Calculated properties

Q: What does PET-OMAD-S (machine-learned potential) give for Al₂In₂BiAs₂Sb [Pmm2, orthorhombic]?
A: The cell volume is 232.8 Å³, the number of atoms in the cell is 8 and the volume per atom is 29.10 Å³.

Task: estimate the DFT (r2SCAN) result for Sc₃MgB₄N₂ [R-3m, rhombohedral].
Answer: cell volume (hexagonal axes, 30 atoms) 313.8 Å³

Task: estimate the DFT (r2SCAN) result for LaAuAl [I4₁md, tetragonal].
Answer: cell volume (12 atoms) 300.5 Å³ and volume per atom 25.04 Å³

Task: estimate the DFT-PBE result for NaLaZr2O6 [P4/mmm].
Answer: cell volume (Z = 1) 140.6 Å³

Q: What does hybrid DFT (HSE06) give for ZrMnAu4 [C2/m]?
A: The cell volume is 216.6 Å³, the number of atoms in the cell is 12 and the volume per atom is 18.05 Å³.

Task: estimate the DFT-PBEsol result for AgAl₆ [R-3m, rhombohedral].
Answer: cell volume (hexagonal axes, 21 atoms) 340.2 Å³

Q: What does PET-OMat-S (machine-learned potential) give for K₃Bi₃Te₂SSe₃ [Cm, monoclinic]?
A: The cell volume is 792.8 Å³ and the number of atoms in the cell is 24.

Task: estimate the DFT (r2SCAN) result for CaMgZnF₆ [P-31c, trigonal].
Answer: cell volume 228.8 Å³ and number of formula units Z 2